Simulation summary

| formula | space group | theory | conventional cell volume [Å³] | number of atoms in the cell |
|---|---|---|---|---|
| As4 La1 Pd4 Sr3 | C2/m, no. 12 | GGA-PBEsol | 543.7 | 24 |